Simulation summary

orthorhombic lithium manganese(III) oxide by r2SCAN+U shifted to the HSE06 gap → zero-frequency electronic refractive index 2.05, electronic dielectric constant 4.22, refractive index at a wavelength of 589 nm 2.11, birefringence Δn at long wavelengths 0.307, refractive-index anisotropy at 589 nm 0.339, Abbe coefficient 25
monoclinic Ag₅SbO₅ [C2/m] by r2SCAN shifted to the HSE06 gap → zero-frequency electronic refractive index 2.64, electronic dielectric constant 6.97, refractive index at a wavelength of 589 nm 2.59, birefringence Δn at long wavelengths 0.072, refractive-index anisotropy at 589 nm 0.357, absorption threshold for vertical transitions at α = 1 μm⁻¹ 1.17 eV
orthorhombic Rb₂AgBi [Cmcm] by r2SCAN shifted to the HSE06 gap + SOC → zero-frequency electronic refractive index 2.81, electronic dielectric constant 7.88, refractive index at a wavelength of 589 nm 3.79, birefringence Δn at long wavelengths 0.537, refractive-index anisotropy at 589 nm 1.617, absorption threshold for vertical transitions at α = 1 μm⁻¹ 1.46 eV
orthorhombic Fr₂NiP₂ [Cmcm] by r2SCAN+rVV10 shifted to the HSE06 gap → zero-frequency electronic refractive index 2.62, electronic dielectric constant 6.86, refractive index at a wavelength of 589 nm 3.27, birefringence Δn at long wavelengths 0.317, refractive-index anisotropy at 589 nm 0.925, absorption threshold for vertical transitions at α = 1 μm⁻¹ 1.96 eV
trigonal NaCaUBr₆ [P3̄1c] by r2SCAN+U shifted to the HSE06 gap → zero-frequency electronic refractive index 1.79, electronic dielectric constant 3.22, refractive index at a wavelength of 589 nm 1.84, birefringence Δn at long wavelengths 0.028, refractive-index anisotropy at 589 nm 0.033, Abbe coefficient 18
monoclinic C₅H₇BClNO₂ [Pc] by r2SCAN+rVV10 shifted to the HSE06 gap → zero-frequency electronic refractive index 1.72, electronic dielectric constant 2.95, refractive index at a wavelength of 589 nm 1.75, birefringence Δn at long wavelengths 0.153, refractive-index anisotropy at 589 nm 0.166, Abbe coefficient 27
orthorhombic KZnAuSe₂ [Cmme] by r2SCAN+rVV10 shifted to the HSE06 gap → zero-frequency electronic refractive index 2.44, electronic dielectric constant 5.94, refractive index at a wavelength of 589 nm 2.64, birefringence Δn at long wavelengths 0.164, refractive-index anisotropy at 589 nm 0.299, absorption threshold for vertical transitions at α = 1 μm⁻¹ 2.60 eV
triclinic AgBrF₅ [P1̄] by r2SCAN+rVV10 shifted to the HSE06 gap → zero-frequency electronic refractive index 2.07, electronic dielectric constant 4.29, refractive index at a wavelength of 589 nm 2.50, birefringence Δn at long wavelengths 0.848, refractive-index anisotropy at 589 nm 1.651, absorption threshold for vertical transitions at α = 1 μm⁻¹ 2.54 eV
monoclinic Ba₄FeRe₂O₁₂ [C2/m] by r2SCAN+U shifted to the HSE06 gap → zero-frequency electronic refractive index 2.45, electronic dielectric constant 5.99, refractive index at a wavelength of 589 nm 2.16, birefringence Δn at long wavelengths 0.181, refractive-index anisotropy at 589 nm 0.586, absorption threshold for vertical transitions at α = 1 μm⁻¹ 1.38 eV
trigonal CuNiAlF₆ [P3̄1c] by r2SCAN+U shifted to the HSE06 gap → zero-frequency electronic refractive index 1.54, electronic dielectric constant 2.37, refractive index at a wavelength of 589 nm 1.59, birefringence Δn at long wavelengths 0.014, refractive-index anisotropy at 589 nm 0.011, Abbe coefficient 8.5
orthorhombic thallium metavanadate [Pbcm] by r2SCAN shifted to the HSE06 gap → zero-frequency electronic refractive index 2.14, electronic dielectric constant 4.56, refractive index at a wavelength of 589 nm 2.21, birefringence Δn at long wavelengths 0.177, refractive-index anisotropy at 589 nm 0.194, Abbe coefficient 20
tetragonal ordered TlI₀.₈Cl₀.₂ [I4] by r2SCAN shifted to the HSE06 gap + SOC → zero-frequency electronic refractive index 2.43, electronic dielectric constant 5.88, refractive index at a wavelength of 589 nm 2.70, birefringence Δn at long wavelengths 0.002, refractive-index anisotropy at 589 nm 0.005, absorption threshold for vertical transitions at α = 1 μm⁻¹ 2.37 eV
monoclinic CaFeO₂Cl [C2/m] by r2SCAN+U shifted to the HSE06 gap → zero-frequency electronic refractive index 1.88, electronic dielectric constant 3.55, refractive index at a wavelength of 589 nm 1.94, birefringence Δn at long wavelengths 0.103, refractive-index anisotropy at 589 nm 0.133, Abbe coefficient 22
tetragonal CdIn₂SnBr₆ [P4mm] by r2SCAN+rVV10 shifted to the HSE06 gap → zero-frequency electronic refractive index 2.23, electronic dielectric constant 4.99, refractive index at a wavelength of 589 nm 2.47, birefringence Δn at long wavelengths 0.021, refractive-index anisotropy at 589 nm 0.119, absorption threshold for vertical transitions at α = 1 μm⁻¹ 2.58 eV
monoclinic Cs₃ErY₂Te₆ [C2/m] by r2SCAN+rVV10 shifted to the HSE06 gap → zero-frequency electronic refractive index 2.45, electronic dielectric constant 6.02, refractive index at a wavelength of 589 nm 2.72, birefringence Δn at long wavelengths 0.098, refractive-index anisotropy at 589 nm 0.181, absorption threshold for vertical transitions at α = 1 μm⁻¹ 2.86 eV
orthorhombic BeNiPdO₄ [Imma] by r2SCAN+U shifted to the HSE06 gap → zero-frequency electronic refractive index 2.54, electronic dielectric constant 6.45, refractive index at a wavelength of 589 nm 2.81, birefringence Δn at long wavelengths 0.083, refractive-index anisotropy at 589 nm 0.133, absorption threshold for vertical transitions at α = 1 μm⁻¹ 2.27 eV